Simulation summary

rhombohedral Pd₃Au₃In [R-3m, rhombohedral] was studied in DFT-r2SCAN, where its states at the Fermi level equals 0.27 per eV per atom.
Within DFT-r2SCAN, rhombohedral Eu₄N₂HBr [R-3m, rhombohedral] is found to have a states at the Fermi level of 0.71 per eV per atom.
tetragonal Sc₂Ni₂In [P4/mbm, tetragonal] was studied in DFT-r2SCAN, where its states at the Fermi level equals 0.53 per eV per atom.
tetragonal La₅Cu₂Zn [I4/mcm, tetragonal] was studied in DFT-r2SCAN, where its states at the Fermi level equals 0.96 per eV per atom.
Within DFT-r2SCAN, tetragonal ordered Sr₀.₂Ca₀.₈Au [P4/mmm, tetragonal] is found to have a states at the Fermi level of 0.66 per eV per atom.
cubic BaSrAgGe [F-43m, cubic] was studied in DFT-r2SCAN, where its states at the Fermi level equals 0.70 per eV per atom.
Within DFT-r2SCAN, bcc Hg is found to have a states at the Fermi level of 0.19 per eV per atom.
Within DFT-r2SCAN, Sc2Pt5Au [Pbam] is found to have a states at the Fermi level of 0.41 per eV per atom.
Ti4MoRu3 [P4/mmm] was studied in DFT-r2SCAN, where its states at the Fermi level equals 0.57 per eV per atom.
cubic V₆SnP [Pm-3, cubic] was studied in DFT-r2SCAN, where its states at the Fermi level equals 0.84 per eV per atom.
Within DFT-r2SCAN, orthorhombic ordered In₀.₅Ga₀.₅Sn₂ [Immm, orthorhombic] is found to have a states at the Fermi level of 0.43 per eV per atom.
NaCl-type PrO was studied in DFT-r2SCAN, where its states at the Fermi level equals 0.39 per eV per atom.
Within DFT-r2SCAN, orthorhombic Sc₃ZrAl₄ [Pmma, orthorhombic] is found to have a states at the Fermi level of 0.56 per eV per atom.
Within DFT-r2SCAN, tetragonal Ti₂V₂Ni [I4/mmm, tetragonal] is found to have a states at the Fermi level of 1.06 per eV per atom.
Within DFT-r2SCAN, HfRh [Pm-3m] is found to have a states at the Fermi level of 0.86 per eV per atom.
Within DFT-r2SCAN, orthorhombic CaLa₂PdIn₃Ge₂ [Amm2, orthorhombic] is found to have a states at the Fermi level of 0.37 per eV per atom.